DFT results

[DFT (r2SCAN)] Ti3TaRu2 (P4/mmm): unit cell volume (6 atoms) = 92.40 Å³
[DFT (PBEsol)] InAl2PAs2 (C2/m): volume of the unit cell (Z = 2) = 225.9 Å³
[DFT (r2SCAN)] Al2TeO6 (P-31m): unit cell volume = 83.34 Å³, number of formula units Z = 1, volume per atom = 9.260 Å³
[HSEsol] BaZn2O3 (Cmc2_1): cell volume = 349.0 Å³, number of atoms in the cell = 24